Computed values

crystal, space group, functional, result
AlGaP2, P-4m2, PBE+D3(BJ), unit-cell volume 82.15 Å³; number of formula units Z 1
TlY8Mn7O24, "P-1, #2", r²SCAN+U, unit cell volume 467.2 Å³; number of formula units Z 1
LiLuF4 (LuLF), "I41/a, #88", GGA-PBEsol, unit-cell volume 275.4 Å³; number of atoms in the cell 24
K8Pd6SiSe12F6, R-3m, HSE06, unit cell volume (hexagonal axes) 2371 Å³; number of atoms in the cell 99; volume per atom 23.95 Å³
ScPdF6, "P-1, #2", r²SCAN+SOC, unit-cell volume (Z = 1) 108.6 Å³
ordered Cd0.2Zn0.8Te, "Cm, #8", r²SCAN+D4, unit cell volume 588.2 Å³; number of atoms in the cell 20; volume per atom 29.41 Å³
MnNiIrSn, Pmmm, GGA-PBEsol, conventional cell volume (Z = 1) 57.17 Å³
InGa2Al2P5, Cm, LDA, unit-cell volume 420.1 Å³; number of atoms in the cell 20
ordered Al0.75In0.25As, "P-43m, #215", PET-MAD-S 1.6 (machine-learned potential), cell volume 193.5 Å³; number of atoms in the cell 8; volume per atom 24.19 Å³
delafossite YCuO2, R-3m, GGA-PBEsol, unit cell volume (hexagonal axes) 180.8 Å³; number of atoms in the cell 12
HfSiC2, "Pmc21, #26", GGA-PBEsol, unit cell volume (8 atoms) 99.92 Å³; volume per atom 12.49 Å³
LiMgAlF6, "R3, #146", r²SCAN, volume of the unit cell (hexagonal axes) 281.3 Å³; number of formula units Z 3